First-principles data

Within DFT-PBEsol, Sc2AlGaN4 (C2/m) (+1.2% biaxial strain in the (001) plane) is found to have an E<sub>strained</sub> − E<sub>unstrained</sub> of 3.316 meV per atom and a mean in-plane stress (negative in compression) of 4.281 GPa. Within DFT (LDA), indium bismuth antimonide (In<sub>4</sub>BiSb<sub>3</sub>) (P-43m) (uniaxial [001] strain of +2.4%) is found to have an E<sub>strained</sub> − E<sub>unstrained</sub> of 1.925 meV per atom and a stress along the uniaxial loading direction (positive for tension) of 0.844 GPa. Within DFT-r2SCAN, zinc aluminum tin nitride (ZnAl<sub>2</sub>SnN<sub>4</sub>) (Pm) (biaxial ε<sub>∥</sub> = +2%, (001) plane) is found to have an E<sub>strained</sub> − E<sub>unstrained</sub> of 10.24 meV per atom and a mean in-plane stress (negative in compression) of 6.932 GPa. ordered Hf<sub>0.5</sub>Ti<sub>0.5</sub>SiO<sub>4</sub> (C222) (uniaxial [010] strain of -0.75%) was studied in DFT-r2SCAN, where its E<sub>strained</sub> − E<sub>unstrained</sub> equals 0.419 meV per atom and its stress along the uniaxial loading direction (positive for tension) equals -1.681 GPa. Within PET-OMAD-S (machine-learned potential), B1 burnt lime (biaxial ε<sub>∥</sub> = -2%, (111) plane) is found to have an E<sub>strained</sub> − E<sub>unstrained</sub> of 8.181 meV per atom and a mean in-plane stress (negative in compression) of -4.969 GPa. cobalt monoboride (I4<sub>1</sub>/amd) (biaxial ε<sub>∥</sub> = +0.5%, (001) plane) was studied in DFT-PBEsol, where its E<sub>strained</sub> − E<sub>unstrained</sub> equals 0.629 meV per atom and its mean in-plane stress (negative in compression) equals 2.505 GPa. the W-Pt compound W<sub>3</sub>Pt (Pm-3n) (biaxial ε<sub>∥</sub> = +1%, (001) plane) was studied in PET-OMAD-S (machine-learned potential), where its E<sub>strained</sub> − E<sub>unstrained</sub> equals 5.830 meV per atom and its mean in-plane stress (negative in compression) equals 5.921 GPa. Within MS-B86bl, normal spinel magnesium aluminium oxide (biaxial ε<sub>∥</sub> = -2.4%, (111) plane) is found to have an E<sub>strained</sub> − E<sub>unstrained</sub> of 16.05 meV per atom and a mean in-plane stress (negative in compression) of -11.13 GPa.